First-principles data

Task: estimate the DFT (PBEsol) result for Ge3 S4 Sn1 (Pm).
Answer: unit cell volume 165.7 Å³, number of atoms in the cell 8 and volume per atom 20.71 Å³